First-principles data

We ran r²SCAN on a C interstitial defect in cubic MoZn7 (space group Fm-3m, No. 225) and found that its ΔV on adding one C atom is 9.6 Å^3 and its net cell magnetic moment change ΔM for one added C atom is 0.00 μ_B.